1. C14 Ni$_3$SiTi$_2$: r²SCAN unit cell volume (Z = 2) 148.6 Å³, volume per atom 12.38 Å³
2. K2Mn(SO4)2·2H2O in P-1: PBE0 unit cell volume (Z = 2) 464.0 Å³, volume per atom 12.21 Å³